Simulation summary

Formula & Symmetry & Theory & Result \\
\hline
Li$_2$Ni$_{12}$P$_7$ & P-6, No. 174 & r²SCAN & PDOS(E$_F$) of nickel 3d orbitals per eV per atom of Ni 0.60; PDOS(E$_F$) of phosphorus 3p orbitals per eV per atom of P 0.41 \\
TaV$_5$Mo$_6$ & Immm, No. 71 & r²SCAN & average QTAIM charge of Ta 0.41 e; average QTAIM charge of V 0.66 e; average QTAIM charge of Mo -0.62 e \\